Simulation summary

| crystal | symmetry | method | result |
|---|---|---|---|
| MgIn2O4 | R3m | DFT-PBEsol | lowest optical phonon at the zone centre (negative if imaginary) 91.18 cm⁻¹; mean lattice thermal conductivity at 300 K 15.04 W/(m K); lattice thermal conductivity across the c axis at 300 K 15.85 W/(m K); lattice thermal conductivity along the c axis at 300 K 13.44 W/(m K); mean lattice thermal conductivity at 300 K with a single isotope of each element 15.08 W/(m K) |
| Sc2MgGe2 | P4/mbm | DFT-r2SCAN | volume 19.3 Å³/atom |